Computed values

a photovoltaic cell's simulation (drift-diffusion, with HSE06's gap and AMSET on r2SCAN's bands) gives tetragonal RbLiMgS2 in I-4m2 a PCE under a 450 nm laser of 0.00 %.